Calculated properties

formula	space group	case	method	remark	electron effective mass [electron masses]
Zn4BeS5	I-4m2	-	HSE06 with spin-orbit coupling where it matters, over all directions	-	0.25
KMnInCl4	P21/m	-	r²SCAN+U+rVV10	-	1.40
Bi3O2(PO4)2	P-1	-	r2SCAN meta-GGA	-	6.60
Cs3La2DyTe6	C2/m	-	r²SCAN+rVV10	-	0.53
C6H18Cl4P2Si	P21/c	at 2 GPa	r²SCAN+D3(BJ)	doubtful	2.48
KLiMgS2	I-4m2	-	TASK	-	0.48
B3NP2	Imm2	-	DFT (PBEsol)	-	0.38
C8H12O4	P-1	external pressure of 6 GPa	HSE06+D3(BJ)	-	2.87
Y2CI2	P-3m1	sheet, 1 layer	optB86b-vdW	-	0.31
Li4SrP2	R-3m	-	r2SCAN meta-GGA	-	0.46
BaTiNb2O8	C2/m	-	r2SCAN meta-GGA	-	1.60
Sb4Se3	Pnma	-	HSE06+D3(BJ)	-	0.34